Calculated properties

Ga2TeS (space group P3m1)
functional: rev-vdW-DF2
V/N: 32 Å³ per atom

Mn3Fe4V6O24 (space group P-1)
functional: r2SCAN+U
compression modulus: 100 GPa

Sc5AsS6 (space group P1)
functional: DFT (r2SCAN)
V/N: 21 Å³ per atom

LiIrSe2 (space group R-3m), -1.5% isotropic strain within the (11-20) plane
functional: revPBE0
calculated energy band gap: 2.3 eV

BiAsSe3 (space group R3m)
functional: r2SCAN+SOC
remark: The undoped crystal's own electrons and holes change the coefficient by 10 μV/K or more up to 10¹⁹ per cm³ at 600 K and up to 10²⁰ at 900 K, and the second set's often at heavier doping and lower temperature too. Those values, of which some even have their sign reversed, hang on the gap, and on giving electrons and holes the same relaxation time. r2SCAN usually makes a gap too narrow. HSE06 gives these bands a gap of 0.46 eV
σaa/τ at zero doping and T = 600 K: 0.25 ×10¹⁸ per Ω m s
σaa/τ at zero doping and T = 900 K: 1.4 ×10¹⁸ per Ω m s
ratio of c-axis electrical conductivity to relaxation time at 300 K without doping: 0.0016 ×10¹⁸ per Ω m s
ratio of c-axis electrical conductivity to relaxation time at 600 K without doping: 0.10 ×10¹⁸ per Ω m s
ratio of c-axis electrical conductivity to relaxation time at 900 K without doping: 0.51 ×10¹⁸ per Ω m s

AlTaO4 (space group C2/m), Co at the Ta position
functional: r2SCAN with HSE06 band edges
(-/2-) level relative to the valence band maximum: 2.93 eV
(-/2-) level's depth below the conduction band minimum: 2.81 eV
(2-/3-) level relative to the valence band maximum: 5.16 eV
(2-/3-) level's depth below the conduction band minimum: 0.58 eV

SrSiO3 (space group P2_12_12_1)
functional: DFT (r2SCAN)
conduction-band effective mass: 0.45 m_0

Cu2TiTe3 (space group C2/m), F on Te's site, site 4i at 0.42 0 0.64, in the growth that favours it most
functional: r2SCAN with HSE06 band edges
remark: further charges may be stable
defect formation energy at mid-gap: 1.65 eV